crystal; space group; theory; result
Ta2Ru5ZnB2; P4/mbm; r2SCAN; "unit cell volume 254.0 Å³; number of atoms in the cell 20"
RbIF2; P63/mmc; PET-MAD-S 1.6 (machine-learned potential); unit cell volume (8 atoms) 232.0 Å³
CeNiBiH2; P63/mmc; r2SCAN; "unit cell volume 150.7 Å³; number of atoms in the cell 10; volume per atom 15.07 Å³"
ZnZrTe2; Amm2; r2SCAN; unit cell volume (8 atoms) 191.7 Å³
brucite-type H2ZnO2; -; PBE+D3(BJ); "unit-cell volume (Z = 1) 40.79 Å³; volume per atom 8.157 Å³"
Sr2AgZn2; C2/m; r2SCAN; "volume of the conventional unit cell 561.4 Å³; number of formula units Z 4"
C18H12AgS12; P-1; HSE06+D3(BJ); conventional cell volume (Z = 1) 536.5 Å³
Ag8PbMg16CdGa6S32; P1; r2SCANh; "volume of the conventional unit cell 1455 Å³; number of atoms in the cell 64"